- triclinic HgO3V [P-1, #2]: r²SCAN+D4 cell volume V 143.1 Å³, number of atoms in the cell 10, volume per atom 14.31 Å³